Calculated properties

Q: What does r²SCAN give for orthorhombic CaRhCu (space group Imma, No. 74)?
A: The ρ is 6.74 g/cc, the signed distance to the hull of all other phases (positive above) is -20 meV atom⁻¹, the cohesive energy per atom is 4.16 eV/atom and the density of states at the Fermi energy is 0.64 per eV per atom.